Calculations on the (10-10) LaPdTl surface [P-62m] (top layer half a layer of LaPdTl, then Tl) with r2SCAN yield a specific surface energy of 1.01 J/m2.
With vdW-DF3-opt1, we obtain for the (110) BiIrSc surface [F-43m] (t_film = 4.5 Å) (remark: doubtful: it includes the strain energy of another functional's geometry) a specific surface energy of 1.18 J/m2.
Calculations on the (1-10) Cl4Ga2O surface [P-1] with r2SCAN+rVV10 yield a specific surface energy of 0.12 J/m2.
With r2SCAN, we obtain for the (210) C15 MgZn2 surface a specific surface energy of 1.06 J/m2.
With r2SCAN, we obtain for the (131) Ga3Mg3Zn2 surface [Cmcm] a specific surface energy of 0.79 J/m2.
With r2SCAN, we obtain for the (101) AsBrMg2 surface [I-42d] a specific surface energy of 0.41 J/m2.
With r2SCAN, we obtain for the (010) surface of SbAsSe3 [P21/c] a specific surface energy of 0.06 J/m2.
Calculations on the (10-10) HfPdSi surface [P-62m] (t_film = 18.9 Å) with PET-OMat-S (machine-learned potential) yield a specific surface energy of 1.77 J/m2.
With r2SCAN, we obtain for the (110) lithium orthogermanate surface [Cmcm] (top layer Li, then 2 Li) a specific surface energy of 0.63 J/m2.
Calculations on the (10-10) SeTe2Zn3 surface [P63mc] (t_film = 10.9 Å) with HSE06 yield a specific surface energy of 0.23 J/m2.
With r2SCAN, we obtain for the (010) surface of Sr2Zn3O5 [Immm] a specific surface energy of 0.85 J/m2.
With r2SCAN+rVV10, we obtain for the (013) ordered Cs0.75K0.25Se surface [Immm] a specific surface energy of 0.31 J/m2.